Simulation summary

Q: What does DFT-LDA give for hcp Co (P63/mmc)?
A: The lowest optical phonon frequency at Γ (imaginary shown as negative) is 167.4 cm⁻¹.

Task: estimate the HISS+SOC result for tetragonal Mg$_{4}$RhAg (P4/mmm, tetragonal).
Answer: lowest optical phonon frequency at Γ (imaginary shown as negative) 64.39 cm⁻¹

Task: estimate the PET-OMat-S (machine-learned potential) result for hexagonal CuSn (P6/mmm, hexagonal).
Answer: lowest optical phonon frequency at Γ (imaginary shown as negative) 51.65 cm⁻¹

Task: estimate the PET-OMat-S (machine-learned potential) result for orthorhombic VNbO$_{4}$ (Pbcn, orthorhombic).
Answer: lowest optical phonon frequency at Γ (imaginary shown as negative) 87.88 cm⁻¹

Q: What does r2SCAN meta-GGA give for hexagonal WRh$_{3}$ (P6$_{3}$/mmc, hexagonal)?
A: The lowest optical phonon frequency at Γ (imaginary shown as negative) is 104.2 cm⁻¹.

Task: estimate the DFT (PBEsol) result for VGe2 (I4/mmm).
Answer: lowest optical phonon frequency at Γ (imaginary shown as negative) 173.5 cm⁻¹

Q: What does r2SCAN meta-GGA give for zinc-blende GaN (F-43m, cubic) (+0.75% uniaxial strain parallel to [111])?
A: The lowest optical phonon frequency at Γ (imaginary shown as negative) is 539.2 cm⁻¹, the average lattice thermal conductivity at 300 K is 213.8 W/m-K, the lattice thermal conductivity perpendicular to the c axis at 300 K is 215.8 W/m-K, the lattice thermal conductivity in the c direction at 300 K is 209.8 W/m-K and the average lattice thermal conductivity of the isotopically pure crystal at 300 K is 305.3 W/m-K.
In the lab, GaN (P63mc) shows a thermal conductivity of 2 W/(cm K) (single crystal, 1e+18 carriers per cm³, in the basal plane, 298 K, n-type, laser flash) and a thermal conductivity of 2 W/(cm K) (single crystal, 1e+18 carriers per cm³, along c, 298 K, n-type, laser flash). In the lab, unstrained GaN (phase not stated) shows a thermal conductivity of 210 W/(m K) (298 K, high-quality single crystal).

Q: What does DFT (PBEsol) give for rhombohedral Mg$_{6}$HgS$_{6}$Se (R3m, rhombohedral)?
A: The lowest optical phonon frequency at Γ (imaginary shown as negative) is 22.31 cm⁻¹.

Task: estimate the DFT (PBEsol) result for AgInAt4 (I-4) (-0.8% biaxial strain in the (001) plane).
Answer: lowest optical phonon frequency at Γ (imaginary shown as negative) 19.66 cm⁻¹

Q: What does r2SCAN meta-GGA give for monoclinic Pb$_{2}$SiS$_{4}$ (P2$_{1}$/m, monoclinic)?
A: The lowest optical phonon frequency at Γ (imaginary shown as negative) is -63.87 cm⁻¹.

Q: What does r2SCAN meta-GGA give for Sn3SiGe4 (Cm) (-1.5% uniaxial strain along [001])?
A: The lowest optical phonon frequency at Γ (imaginary shown as negative) is 37.07 cm⁻¹.

Task: estimate the PET-OMat-S (machine-learned potential) result for tetragonal Pt$_{5}$AuP (P4/mmm, tetragonal).
Answer: lowest optical phonon frequency at Γ (imaginary shown as negative) 41.98 cm⁻¹

Task: estimate the r2SCAN meta-GGA result for monoclinic Rb$_{3}$At$_{2}$IBr$_{3}$Cl$_{3}$ (Cm, monoclinic).
Answer: lowest optical phonon frequency at Γ (imaginary shown as negative) 29.08 cm⁻¹, average high-frequency dielectric constant 3.374 and mean long-wavelength refractive index 1.837

Task: estimate the PET-MAD-S 1.6 (machine-learned potential) result for hexagonal ZrPtGa (P6$_{3}$/mmc, hexagonal) (-0.75% uniaxial strain parallel to [11-20]).
Answer: lowest optical phonon frequency at Γ (imaginary shown as negative) -60.15 cm⁻¹

Task: estimate the DFT (PBEsol) result for tetragonal BiCuSeO (P4/nmm, tetragonal) (under 6 GPa pressure).
Answer: lowest optical phonon frequency at Γ (imaginary shown as negative) 68.17 cm⁻¹

Task: estimate the HSE06 hybrid DFT result for tetragonal HfSb$_{2}$ (P4/nmm, tetragonal).
Answer: lowest optical phonon frequency at Γ (imaginary shown as negative) 53.85 cm⁻¹